{"compound": "PbSn2Fe3", "space_group": "No. 187", "method": "BEEF-vdW", "unit-cell volume [Å³]": 117.0, "number of formula units Z": 1, "volume per atom [Å³]": 19.50}
{"compound": "HgCl2", "space_group": "Pnma", "method": "rVV10", "unit-cell volume (12 atoms) [Å³]": 324.5, "volume per atom [Å³]": 27.04}
{"compound": "cristobalite-like GeSe2", "space_group": "No. 122", "method": "WC", "unit-cell volume (Z = 4) [Å³]": 318.1, "volume per atom [Å³]": 26.51}
{"compound": "Cd3ZnTe4", "space_group": "No. 156", "method": "PBEsol", "unit-cell volume [Å³]": 260.7, "number of formula units Z": 1}
{"compound": "Ag2Zn3SiAs4", "space_group": "P-1", "method": "r2SCAN", "unit-cell volume (Z = 4) [Å³]": 824.0}
{"compound": "Rh17V36GeC18", "space_group": "No. 187", "method": "r2SCAN", "unit-cell volume [Å³]": 819.4, "number of formula units Z": 1}
{"compound": "rock-salt KCl", "space_group": "No. 225", "method": "SCAN", "unit-cell volume (Z = 4) [Å³]": 245.5}
{"compound": "KRuHCl6", "space_group": "P-1", "method": "r²SCAN+rVV10", "unit-cell volume (9 atoms) [Å³]": 203.3}
{"compound": "In3GaCd2O8", "space_group": "No. 166", "method": "r2SCAN", "unit-cell volume (hexagonal axes) [Å³]": 561.0, "number of formula units Z": 3}
{"compound": "In2Zr3Ba3C2", "space_group": "No. 115", "method": "MACE-MPA-0 (machine-learned potential)", "unit-cell volume [Å³]": 267.6, "number of formula units Z": 1}
{"compound": "Zn4CoMn5", "space_group": "No. 123", "method": "HSE06", "unit-cell volume (10 atoms) [Å³]": 150.0, "volume per atom [Å³]": 15.00}
{"compound": "B2 HfRu", "space_group": "Pm-3m", "method": "AM05", "unit-cell volume (2 atoms) [Å³]": 32.73}
{"compound": "Sc2O2Te", "space_group": "No. 139", "method": "r2SCAN", "unit-cell volume (Z = 2) [Å³]": 163.2}
{"compound": "KFeO3", "space_group": "P4mm", "method": "r2SCAN", "unit-cell volume [Å³]": 64.15, "number of atoms in the cell": 5, "volume per atom [Å³]": 12.83}
{"compound": "In2Ag2STeSe2", "space_group": "No. 5", "method": "PBEsol", "unit-cell volume (16 atoms) [Å³]": 442.4, "volume per atom [Å³]": 27.65}
{"compound": "AuKO2", "space_group": "No. 12", "method": "r2SCAN", "unit-cell volume [Å³]": 133.6, "number of formula units Z": 2, "volume per atom [Å³]": 16.71}